DFT results

According to r2SCAN meta-GGA, cubic MnCo (#221) has a bare plasma frequency ω_pl of 5.43 eV, a Fermi-surface rms average of v_F of 4.18 ×10⁵ m/s, a ρλ of 7.63 ×10⁻¹⁶ Ω m² and a transport spin polarization of 85 %.
At the r2SCAN meta-GGA level, LaPtZn2Al (Imm2) shows a bare plasma frequency ω_pl of 5.33 eV, a Fermi-surface rms average of v_F of 6.08 ×10⁵ m/s, a ρλ of 11.0 ×10⁻¹⁶ Ω m², an ω_p,min of 4.32 eV, an ω_p,max of 6.33 eV and a ρλ product along the best axis of 8.01 ×10⁻¹⁶ Ω m².
According to r2SCAN meta-GGA, Y4ZnGa3 (P4/mmm) has a bare plasma frequency ω_pl of 3.47 eV, a Fermi-surface rms average of v_F of 4.72 ×10⁵ m/s, a ρλ of 21.6 ×10⁻¹⁶ Ω m², an ω_p,min of 3.40 eV, an ω_p,max of 3.60 eV and a ρλ product along the best axis of 20.6 ×10⁻¹⁶ Ω m².
At the r2SCAN meta-GGA level, monoclinic Pd4Au5Ga (#12) shows a bare plasma frequency ω_pl of 5.49 eV, a Fermi-surface rms average of v_F of 8.28 ×10⁵ m/s, a ρλ of 14.5 ×10⁻¹⁶ Ω m², an ω_p,min of 5.04 eV, an ω_p,max of 6.00 eV and a ρλ product along the best axis of 12.8 ×10⁻¹⁶ Ω m².